HSE run on gadolinium pyrosilicate(100) surface (#62), top layer Si, then 2 O, from the bulk band edges finished: surface ionization potential = 7.64 eV
r²SCAN run on UPtKS3 (#63) finished: zz component of the K electric-field-gradient tensor in its principal axis system = 0.75 ×10²¹ V/m², quadrupole asymmetry parameter for potassium = 0.67, unsigned quadrupole coupling constant (QCC) of K = 1.10 MHz, highest K NQR frequency = 0.589 MHz
r²SCAN run on IrRuYP2 (#119) finished: zz component of the Y electric-field-gradient tensor in its principal axis system = -2.72 ×10²¹ V/m², quadrupole asymmetry parameter for yttrium = 0.00, quadrupole asymmetry parameter for ruthenium = 0.00
r²SCAN run on Ca10P6O24Se (#147) finished: shear modulus G = 45.3 GPa, Young's modulus E = 116 GPa, Poisson ratio = 0.28, D_calc = 3.27 g/cm³, bulk modulus of elasticity = 87.6 GPa, AU = 0.08
r2SCAN+rVV10 run on LaKCs2Br6 (#14) finished: E_hull = 27 meV/atom, cohesive energy Ec = 3.70 eV atom⁻¹, D_calc = 3.76 g/cm³
HSE run on InMg2AgSe4 (#8), substitutional Zn impurity at the In site (remark: further charges may be stable) finished: trap level Et − Ev (1−/0) = 0.41 eV, trap depth Ec − Et (1−/0) = 0.75 eV
r2SCAN+U run on FeBi2SbO8 (#65) finished: zz component of the Bi electric-field-gradient tensor in its principal axis system = 6.06 ×10²¹ V/m², quadrupole asymmetry parameter for bismuth = 0.93, unsigned quadrupole coupling constant (QCC) of Bi = 61.8 MHz, highest Bi NQR frequency = 9.54 MHz, zz component of the Fe electric-field-gradient tensor in its principal axis system = 9.20 ×10²¹ V/m², quadrupole asymmetry parameter for iron = 0.85
r²SCAN run on Mg2Hg4SeS5 (P1) finished: me* = 0.10 m_0
r²SCAN run on carbon (#227), C-Mg pair (C_{i}–Mg_{C}) (remark: Mg_C–C_i(+1) has rearranged away from the named sites) finished: trap level Et − Ev (1−/1+) = 2.50 eV
r2SCAN+rVV10 with HSE06 band edges run on zincblende magnesium telluride, substitutional Zn impurity at the Mg site, growth conditions most conducive to defect formation finished: formation energy E_f of the defect with charge +2 for a Fermi level at the top of the valence band = 0.66 eV, formation energy E_f of the defect with charge +1 for a Fermi level at the top of the valence band = 0.10 eV, formation energy E_f of the defect with charge 0 for a Fermi level at the top of the valence band = 0.15 eV, formation energy E_f of the defect with charge -1 for a Fermi level at the top of the valence band = 3.97 eV, formation energy E_f of the defect with charge -2 for a Fermi level at the top of the valence band = 6.95 eV
PET-MAD-S 1.6 (machine-learned potential) run on SrTiF6 (Fm-3m) (remark: without LO-TO splitting) finished: top zone-centre optical mode = 634 cm-1
r2SCAN+rVV10 run on LiAuBr2 (R-3m) finished: computed minimum direct band gap with spin-orbit coupling = 2.72 eV
r2SCAN with HSE06 band edges run on 4H-Ge (P63/mmc), interstitial H, in the growth that favours it most finished: formation energy E_f of the defect with charge +1 for a Fermi level at the top of the valence band = 1.98 eV, formation energy E_f of the defect with charge -1 for a Fermi level at the top of the valence band = 2.37 eV
HSE06+D3 run on Sr2SI2 (#166) (remark: without LO-TO splitting) finished: top zone-centre optical mode = 221 cm-1
r2SCAN+rVV10 shifted to the HSE06 gap run on Ag8GeTe6 (Pmn21) finished: refractive index na at 589 nm = 3.83, refractive index along the b axis at 589 nm = 3.83, c-axis refractive index at 589 nm = 3.87
r²SCAN run on Ga2RhSr (#63) finished: formation energy per atom = -0.65 eV atom⁻¹